Calculated properties

| formula | method | bulk modulus [GPa] |
|---|---|---|
| 2H delafossite silver cobaltite | r2SCAN+U | 188 |